DFT results

Compound	Symmetry	System	Theory	Result
Ni₄PdFe	C2/m	(110) surface plane, d_slab = 6.4 Å	r2SCAN meta-GGA	magnetic moment 1.1 Bohr magnetons per atom
Al₅MgSc₂	Amm2	-	r2SCAN meta-GGA	absorptive part of the interband relative permittivity at 3 eV 19; absorptive part of the interband relative permittivity at 5 eV 10
ScAgSe₂	P3̄m1	selenium-site fluorine (FSe), Δμ at the growth limit of lowest defect ΔH_f	r2SCAN with HSE06 band edges	ΔH_f (E_F = E_VBM + E_g/2) 1.50 eV
SnCdCu₂Se₂S₂	Fmm2	tin-site antimony (SbSn)	r2SCAN with HSE06 band edges	PL FWHM (300 K, hole capture, initial charge 0) 0.20 eV